r2SCAN predicts that Ti4In3Al (P4/mmm) has an energy above hull of 5 meV/atom, a cohesive energy of 3.99 eV/atom, a states at Fermi level of 0.62 per eV per atom, an unenhanced Sommerfeld coefficient of 11.76 mJ/(mol K²) and a density of 6.36 g/cm³.